Calculated properties

crystal & symmetry & functional & theoretical E$_{gap}$ [eV] \\
\hline
Ni$_{2}$ZnGe & P4/mmm, No. 123 & r²SCAN+rVV10 & 0.00 \\